DFT results

With PBEsol+DMFT, we obtain for A15 V₃Pd (space group Pm3̄n) a Sommerfeld coefficient γ of 27.276 mJ/(mol K²). Calculations on tetragonal NbFeNiGa (space group I4̄m2) with PBEsol+DMFT yield a Sommerfeld coefficient γ of 19.644 mJ/(mol K²).